r2SCAN+rVV10 run on trigonal LaMnRuO6 (space group P312) finished: net magnetic moment = 0.00 μB/formula unit
BEEF-vdW run on monoclinic chromium(II) fluoride (CrF2) (space group P21/c) finished: net magnetic moment = 4.00 μB/formula unit
r²SCAN run on CsSrBr3 (space group Cmcm) finished: net magnetic moment = 0.00 μB/formula unit
HSE run on monoclinic Na2MgSn2S6 (space group C2/m) finished: magnetic moment = 0.00 μB/formula unit
r²SCAN run on orthorhombic MgFeAg2 (space group Cmcm) (remark: the magnetic order is undecided) finished: magnetic moment = 2.74 μB per formula unit
r2SCANh run on wurtz-stannite Ag2CdGeS4 finished: magnetic moment = 0.00 μB per formula unit
r2SCAN+U run on monoclinic LaMoO4 (space group P21/c) finished: magnetic moment = 0.00 μB per formula unit
r2SCANh run on orthorhombic CrSn7O16 (space group Immm) finished: total moment μ_tot = 0.00 μB per formula unit
r²SCAN run on orthorhombic V3CN (space group Fddd) finished: total spin moment = 0.00 μB per formula unit
r2SCAN+U run on triclinic LiMg7AlV6O15 (space group P1) finished: magnetic moment = 0.00 μB per formula unit
r²SCAN run on cubic KCaIrH6 (space group F-43m) finished: total spin moment = 0.00 μB per formula unit
r2SCAN+U run on DyFeO3 orthoferrite (remark: in its own antiferromagnetic order; 4f moments left out) finished: net magnetic moment = 0.00 μB per formula unit
r2SCAN0 run on kagome Fe3Sn2 (space group R-3m) finished: magnetic moment per formula unit = 8.6 μB
r2SCAN+rVV10 run on triclinic AgVP2Se6 (space group P1) finished: magnetic moment per formula unit = 2.0 μB
r²SCAN run on orthorhombic Sc2Ir2B (space group Imma) (remark: the magnetic order is undecided) finished: magnetic moment = 0.06 μB per formula unit
r2SCAN+rVV10 run on ZnBeTe2 (space group P-4m2) finished: magnetic moment per formula unit = 0.00 μB
r2SCAN+rVV10 run on monoclinic AcAlCl6 (space group Cc) finished: total spin moment = 0.00 μB/formula unit
r²SCAN run on hexagonal Ti12In5C8 (space group P-6m2) finished: total spin moment per formula unit = 0.00 μB
r2SCAN+rVV10 run on monoclinic InGa2Al2As5 (space group C2) finished: total spin moment = 0.00 μB/formula unit
r2SCAN+U run on rhombohedral Co2MnFe3(PO4)6 (space group R3) finished: total magnetic moment per formula unit = 5.00 μB
vdW-DF3-opt2 run on C15 ZrFe2 finished: net magnetic moment = 2.98 μB/formula unit
r²SCAN run on cubic LiRh3Cu4In8 (space group Pm-3m) finished: total magnetic moment per formula unit = 0.00 μB
GGA-PBEsol run on orthorhombic TiNb2MnP2 (space group Pmn21) (remark: another spin order may be lower) finished: net moment = 1.75 μB/formula unit
r2SCAN+rVV10 run on trigonal MgSn2F6 (space group P3m1) finished: total magnetic moment = 0.00 μB per formula unit
r²SCAN run on V3O7 (space group Pmmn) finished: total magnetic moment per formula unit = 0.00 μB
vdW-DF-cx run on θ-Fe4Al13 (space group C2/m) finished: total spin moment = 0.00 μB/formula unit
HSE run on triclinic ZnTaNbO6 (space group P1) finished: magnetic moment per formula unit = 0.00 μB
GGA-PBE run on tetragonal Ni2Cu2N (space group P4/mmm) finished: total spin moment = 0.39 μB/formula unit
r2SCAN+rVV10 run on ZnGaSnSb3 (space group I-4) finished: total magnetic moment per formula unit = 0.00 μB
r²SCAN run on PtGaSi2 (space group Cmcm) finished: magnetic moment = 0.00 μB/formula unit
SCAN0 run on cubic BaSrLuFeO6 (space group F-43m) (remark: another spin order may be lower) finished: total magnetic moment per formula unit = 3.0 μB
r²SCAN run on tetragonal Sr3Co2Rh4Si6 (space group I-4m2) finished: net moment = 0.00 μB/formula unit